At the r²SCAN level, tetragonal Sr2ScPd4Ga3 [P-4m2] shows a dNN(Pd–Ga) of 2.53 Å, a dNN(Sc–Pd) of 2.69 Å and a dNN(Sr–Ga) of 3.31 Å.
According to r²SCAN, orthorhombic Cd2RhNpO8 [Cmmm] has a dNN(Rh–O) of 1.85 Å, a dNN(Np–O) of 1.93 Å and a dNN(Cd–O) of 2.22 Å.
According to r2SCAN+rVV10, monoclinic Th(SO4)2·9H2O [P21/m] has a dNN(H–O) of 0.97 Å, a dNN(S–O) of 1.48 Å and a dNN(Th–O) of 2.41 Å.
According to r²SCAN, H-phase Ti2AlN has a dNN(Ti–N) of 2.08 Å and a dNN(Ti–Al) of 2.82 Å.
According to r2SCAN+U, cubic Ba2NiPuO6 [Fm-3m] has a dNN(Pu–O) of 2.07 Å, a dNN(Ni–O) of 2.08 Å and a dNN(Ba–O) of 2.93 Å.
At the r²SCAN level, orthorhombic V12Fe3Co [Pmmm] shows a dNN(V–V) of 2.30 Å, a dNN(V–Fe) of 2.58 Å and a dNN(V–Co) of 2.59 Å.
According to r²SCAN, La3IO8 [Cmcm] has a dNN(I–O) of 1.86 Å and a dNN(La–O) of 2.33 Å.
According to r²SCAN, monoclinic K3NaSn2O6 [C2/m] has a dNN(Sn–O) of 2.12 Å, a dNN(Na–O) of 2.37 Å and a dNN(K–O) of 2.57 Å.